DFT results

Q: What does HISS give for SrLi$_{6}$Zn$_{4}$ (space group P$\bar{6}$m2)?
A: The unit cell volume is 222.6 Å³ and the number of atoms in the cell is 11.

Q: What does r2SCAN+U give for Li4Ni3Sn3Sb2O16 (space group Cm)?
A: The unit cell volume is 614.9 Å³ and the number of atoms in the cell is 56.